formula  method  cell volume V [Å³]  number of atoms in the cell  volume per atom [Å³]
β′-ZnCu  LAK  26.49  2  13.25